Simulation summary

* Al0.8125Ga0.1875P/GaP on Al0.375Ga0.625P(001): HSE06 + SOC CBO (GaP − Al0.8125Ga0.1875P) 0.460 eV, VBO (Al0.8125Ga0.1875P − GaP) -0.497 eV, computed bandgap of Al0.8125Ga0.1875P 2.227 eV, computed bandgap of GaP 2.190 eV
* InAs0.375P0.625/In0.75Ga0.25As0.8125P0.1875 on InP(001): HSE06 + SOC CBO (In0.75Ga0.25As0.8125P0.1875 − InAs0.375P0.625) -0.157 eV, VBO (InAs0.375P0.625 − In0.75Ga0.25As0.8125P0.1875) -0.169 eV, computed bandgap of InAs0.375P0.625 0.956 eV, computed bandgap of In0.75Ga0.25As0.8125P0.1875 0.630 eV
* interface of GaN with In0.125Al0.6875Ga0.1875N, coherently strained to (10−10)-oriented GaN: HSE06 + SOC CBO (In0.125Al0.6875Ga0.1875N − GaN) 0.274 eV, computed bandgap of GaN 3.22 eV
* interface of Ge with GaP0.5625As0.4375, coherently strained to (110)-oriented GaAs: HSE06 + SOC (remark: this method failed a lab check: barrier for electrons) CBO (GaP0.5625As0.4375 − Ge) 0.197 eV
* interface of β-In0.25Al0.75GaO3 with β-Al0.75In0.5Ga0.75O3, coherently strained to (001)-oriented β-Ga2O3: a dielectric-dependent hybrid + SOC CBO (β-Al0.75In0.5Ga0.75O3 − β-In0.25Al0.75GaO3) -0.353 eV, computed bandgap of β-In0.25Al0.75GaO3 5.496 eV, computed bandgap of β-Al0.75In0.5Ga0.75O3 4.990 eV
* interface of AlSb with Cd0.6875Mg0.3125Se0.875Te0.125, coherently strained to (110)-oriented GaSb: HSE06 + SOC (remark: this method failed a lab check: barrier for electrons) CBO (Cd0.6875Mg0.3125Se0.875Te0.125 − AlSb) -0.999 eV
* interface of Al0.9375Ga0.0625As0.875P0.125 with Al0.3125Ga0.6875As0.875P0.125, coherently strained to (001)-oriented GaAs: HSE06 + SOC CBO (Al0.3125Ga0.6875As0.875P0.125 − Al0.9375Ga0.0625As0.875P0.125) 0.221 eV, VBO (Al0.9375Ga0.0625As0.875P0.125 − Al0.3125Ga0.6875As0.875P0.125) -0.374 eV, computed bandgap of Al0.9375Ga0.0625As0.875P0.125 1.964 eV, computed bandgap of Al0.3125Ga0.6875As0.875P0.125 1.811 eV
* interface of Hg0.6875Zn0.1875Cd0.125S0.0625Te0.9375 with Hg0.375Cd0.625S0.3125Te0.6875, coherently strained to (110)-oriented CdTe: HSE06 + SOC CBO (Hg0.375Cd0.625S0.3125Te0.6875 − Hg0.6875Zn0.1875Cd0.125S0.0625Te0.9375) 0.0507 eV, VBO (Hg0.6875Zn0.1875Cd0.125S0.0625Te0.9375 − Hg0.375Cd0.625S0.3125Te0.6875) 0.231 eV, computed bandgap of Hg0.6875Zn0.1875Cd0.125S0.0625Te0.9375 0.0647 eV, computed bandgap of Hg0.375Cd0.625S0.3125Te0.6875 0.347 eV
* interface of Ge0.875Si0.125 with Ge, coherently strained to (110)-oriented Ge: HSE06 + SOC CBO (Ge − Ge0.875Si0.125) 0.0377 eV, VBO (Ge0.875Si0.125 − Ge) -0.0884 eV, computed bandgap of Ge0.875Si0.125 0.767 eV, computed bandgap of Ge 0.716 eV
* interface of CdTe0.25S0.75 with In0.9375Al0.0625As0.6875P0.3125, coherently strained to (110)-oriented GaSb: HSE06 + SOC (remark: this method failed a lab check: barrier for electrons) CBO (In0.9375Al0.0625As0.6875P0.3125 − CdTe0.25S0.75) -0.266 eV
* interface of In0.5625Ga0.4375As0.5P0.5 with AlAs, coherently strained to (001)-oriented GaAs: HSE06 + SOC CBO (AlAs − In0.5625Ga0.4375As0.5P0.5) 0.285 eV, VBO (In0.5625Ga0.4375As0.5P0.5 − AlAs) 0.451 eV, computed bandgap of In0.5625Ga0.4375As0.5P0.5 1.235 eV, computed bandgap of AlAs 1.971 eV
* interface of Ge0.4375Si0.5625 with Si, coherently strained to (001)-oriented Si: HSE06 + SOC CBO (Si − Ge0.4375Si0.5625) -0.150 eV, VBO (Ge0.4375Si0.5625 − Si) 0.456 eV, computed bandgap of Ge0.4375Si0.5625 0.816 eV, computed bandgap of Si 1.123 eV
* interface of Sn0.0625Si0.9375 with Ge0.75Si0.25, coherently strained to (001)-oriented Ge: HSE06 + SOC CBO (Ge0.75Si0.25 − Sn0.0625Si0.9375) 0.552 eV, VBO (Sn0.0625Si0.9375 − Ge0.75Si0.25) -0.309 eV, computed bandgap of Sn0.0625Si0.9375 0.545 eV, computed bandgap of Ge0.75Si0.25 0.788 eV
* interface of Mg0.875Hg0.125S with Ga0.8125In0.1875P, coherently strained to (110)-oriented GaAs: HSE06 + SOC (remark: this method failed a lab check: barrier for electrons) CBO (Ga0.8125In0.1875P − Mg0.875Hg0.125S) 0.168 eV
* Al0.375Ga0.625P/Al0.9375Ga0.0625P on AlP(110): HSE06 + SOC CBO (Al0.9375Ga0.0625P − Al0.375Ga0.625P) -0.332 eV, VBO (Al0.375Ga0.625P − Al0.9375Ga0.0625P) 0.355 eV, computed bandgap of Al0.375Ga0.625P 2.226 eV, computed bandgap of Al0.9375Ga0.0625P 2.248 eV
* interface of ZnO with Mg0.0625Cd0.125Zn0.8125O, coherently strained to (10−10)-oriented GaN: HSE06 + SOC CBO (Mg0.0625Cd0.125Zn0.8125O − ZnO) -0.205 eV, computed bandgap of ZnO 2.475 eV, computed bandgap of Mg0.0625Cd0.125Zn0.8125O 2.235 eV
* interface of InAs with Cd0.75Mg0.25S0.5Se0.5, coherently strained to (110)-oriented InAs: HSE06 + SOC (remark: this method failed a lab check: barrier for electrons) CBO (Cd0.75Mg0.25S0.5Se0.5 − InAs) 0.471 eV
* interface of In0.3125Al0.0625Ga0.625P with In0.0625Ga0.9375As0.0625P0.9375, coherently strained to (001)-oriented AlP: HSE06 + SOC CBO (In0.0625Ga0.9375As0.0625P0.9375 − In0.3125Al0.0625Ga0.625P) 0.085 eV, VBO (In0.3125Al0.0625Ga0.625P − In0.0625Ga0.9375As0.0625P0.9375) 0.026 eV, computed bandgap of In0.3125Al0.0625Ga0.625P 2.052 eV, computed bandgap of In0.0625Ga0.9375As0.0625P0.9375 2.163 eV
* interface of Ga0.4375Al0.5625As with Ga0.375In0.625P, coherently strained to (001)-oriented GaAs: HSE06 + SOC CBO (Ga0.375In0.625P − Ga0.4375Al0.5625As) -0.333 eV, VBO (Ga0.4375Al0.5625As − Ga0.375In0.625P) 0.122 eV, computed bandgap of Ga0.4375Al0.5625As 1.956 eV, computed bandgap of Ga0.375In0.625P 1.745 eV
* interface of Sn0.125Si0.875 with Ge0.6875Si0.3125, coherently strained to (001)-oriented Si0.5Ge0.5: HSE06 + SOC CBO (Ge0.6875Si0.3125 − Sn0.125Si0.875) 0.276 eV, VBO (Sn0.125Si0.875 − Ge0.6875Si0.3125) -0.228 eV, computed bandgap of Sn0.125Si0.875 0.844 eV, computed bandgap of Ge0.6875Si0.3125 0.892 eV
* β-Al0.5Ga1.5O3/β-Al0.25In0.25Ga1.5O3 on β-Ga2O3(010): a dielectric-dependent hybrid + SOC CBO (β-Al0.25In0.25Ga1.5O3 − β-Al0.5Ga1.5O3) -0.469 eV, computed bandgap of β-Al0.5Ga1.5O3 5.440 eV, computed bandgap of β-Al0.25In0.25Ga1.5O3 5.016 eV
* interface of In0.1875Al0.8125As0.6875Sb0.3125 with AlSb0.5As0.5, coherently strained to (001)-oriented InP: HSE06 + SOC CBO (AlSb0.5As0.5 − In0.1875Al0.8125As0.6875Sb0.3125) -0.032 eV, VBO (In0.1875Al0.8125As0.6875Sb0.3125 − AlSb0.5As0.5) -0.023 eV, computed bandgap of In0.1875Al0.8125As0.6875Sb0.3125 1.622 eV, computed bandgap of AlSb0.5As0.5 1.566 eV
* interface of β-In0.5Al0.5GaO3 with β-Ga1.75Al0.25O3, coherently strained to (010)-oriented β-In0.25Ga1.75O3: a dielectric-dependent hybrid + SOC CBO (β-Ga1.75Al0.25O3 − β-In0.5Al0.5GaO3) 0.236 eV, computed bandgap of β-In0.5Al0.5GaO3 4.69 eV, computed bandgap of β-Ga1.75Al0.25O3 5.05 eV
* In0.1875Al0.8125As/In0.4375Al0.5625As on GaAs0.6875Sb0.3125(001): HSE06 + SOC CBO (In0.4375Al0.5625As − In0.1875Al0.8125As) -0.131 eV, VBO (In0.1875Al0.8125As − In0.4375Al0.5625As) -0.150 eV, computed bandgap of In0.1875Al0.8125As 1.897 eV, computed bandgap of In0.4375Al0.5625As 1.616 eV